r²SCAN+rVV10 gives monoclinic InNp2Cl8 (space group No. 12) a density of states at the Fermi level with spin-orbit coupling of 0.63 per eV per atom. DFT-r2SCAN gives Mg8AuAl2 (space group Immm) a density of states at the Fermi level with spin-orbit coupling of 0.32 per eV per atom. DFT-r2SCAN predicts that orthorhombic CaPtSi2 (space group No. 63) has a density of states at the Fermi level with spin-orbit coupling of 0.30 per eV per atom and an E_coh with spin-orbit coupling of 4.97 eV/atom. r²SCAN+rVV10 predicts that Ni2WSe4 (space group I-42m) has a density of states at the Fermi level with spin-orbit coupling of 0.57 per eV per atom.